Task: estimate the r2SCAN result for CeCu2In (Fm-3m).
Answer: cerium 5d density of states at the Fermi energy per eV per cerium atom 0.41, cerium 4f density of states at the Fermi energy per eV per cerium atom 2.26, copper 3d density of states at the Fermi energy per eV per copper atom 0.084, indium 5s density of states at the Fermi energy per eV per indium atom 0.009 and indium 5p density of states at the Fermi energy per eV per indium atom 0.32